First-principles data

We ran r2SCAN on Zn5Rh6Ti [Cmmm] and found that its Bader partial charge averaged over Ti sites is 1.57 e, its Bader partial charge averaged over Rh sites is -0.61 e and its Bader partial charge averaged over Zn sites is 0.42 e.